Crystal & Symmetry & Method & Cell volume V [Å³] & Number of atoms in the cell \\
\hline
Rb4Al5In & Imm2 & r²SCAN & 664.9 & 20 \\